Calculated properties

crystal	theory	lowest zone-centre optic mode frequency (negative when imaginary) [cm-1]
wurtzite CdS	PET-OMAD-S (machine-learned potential)	41.45